PdRhP (space group P4/nmm) by r2SCAN → volume per atom 14.4 Å³/atom
Zn$_{15}$Au$_2$Ca$_2$ (space group R$\bar{3}$m) by r2SCAN → volume per atom 16.1 Å³/atom
KCsPF$_6$ (space group P3m1) by SevenNet-0 (machine-learned potential) → volume per atom 27.5 Å³/atom
Ru$_2$Sc$_3$Mg (space group P4/mmm) by HISS+SOC → volume per atom 18.9 Å³/atom